cesium tin hydride (CsSnH) in P21/m, monoclinic by PBEsol → mean bond length between the Cs site and its 3 nearest neighbours 2.947 Å